## CaO4Y2 (Fd-3m, no. 227), neutral calcium-site vacancy, calcium chemical potential at its upper limit
DFT-r2SCAN results
formation energy without structural relaxation: 11.01 eV
ΔM_net: 2 Bohr magnetons

## Al2Ca3Ge2 (Immm, no. 71), neutral germanium-site vacancy, germanium chemical potential at its upper limit
DFT-r2SCAN results
formation energy without structural relaxation: 3.09 eV

## BaBr6NaTb (P-31c, no. 163), neutral sodium-site vacancy, sodium chemical potential at its upper limit
r2SCAN+rVV10 results
formation energy without structural relaxation: 5.02 eV
change in the non-4f part of the net moment: 1 Bohr magnetons

## M-YTaO4 (C2/c), neutral Y vacancy, Y-rich
DFT-r2SCAN results
formation energy without structural relaxation: 17.13 eV
ΔM_net: 1 Bohr magnetons

## SrAl2Si2 (P-3m1), neutral Sr vacancy, Sr-rich
DFT-r2SCAN results
formation energy without structural relaxation: 3.70 eV

## Ag3P11 (Cm, no. 8), neutral silver-site vacancy, 2a site (0.29, 0, 0.03), Ag-rich conditions
DFT-r2SCAN results
formation energy without structural relaxation: 0.89 eV

## Rh3Si4 (Pnma, no. 62), neutral silicon-site vacancy, 4c site (0.45, 0.25, 0.98), under Si-rich conditions
DFT-r2SCAN results
formation energy without structural relaxation: 2.18 eV
ΔM_net: 0.0 Bohr magnetons